Calculated properties

* Co1 Ga3 (P4_2/mnm), dilute Cu dopant: DFT (r2SCAN) (remark: it replaces Ga) heat of solution at saturation 0.21 eV, change of volume -2.2 Å³ per solute atom
* Rh2ZnGa (P4/mmm): DFT (r2SCAN) field gradient Vzz (Ga) -1.01 ×10²¹ V/m², field gradient's asymmetry (Ga) 0.00, quadrupole coupling size (Ga) 4.19 MHz, highest NQR line (Ga) 2.10 MHz
* Ge1 Nb1 Ta1 (Fmmm), [001] axis strained uniaxially by -1%: DFT (r2SCAN) density of states within about 0.2 eV of the Fermi level 0.590 states/eV per atom, energy relative to the unstrained cell 1.379 meV/atom, uniaxial stress, positive in tension -2.707 GPa
* Ru3Ni on a SiO2 substrate: r2SCAN with HSE06 band edges (remark: a learned potential made the glass; doubtful) hole barrier 4.84 eV